According to HSE06 hybrid DFT, Cs2Rb2NiPdSe4 in Pmm2 has a volume of 30.7 Å³ per atom. According to DFT (PBEsol), B3 CaTe has a mean lattice thermal conductivity at 300 K of 1.861 W/(m K) and a mean lattice thermal conductivity at 300 K with a single isotope of each element of 1.877 W/(m K). According to r2SCAN meta-GGA, Zn9Pd3Ba in C2/m has a nearest neighbours (Zn–Zn) of 2.59 Å, a nearest neighbours (Pd–Zn) of 2.62 Å and a nearest neighbours (Ba–Zn) of 3.25 Å. At the r2SCAN meta-GGA level, Ga2NiHf in I4mm shows a resistivity times mean free path along worst axis of 43.9 ×10⁻¹⁶ Ω m².